Within r2SCAN, Ba2VO3H [Immm] is found to have a magnetic moment per atom of 0.00 μ_B/atom.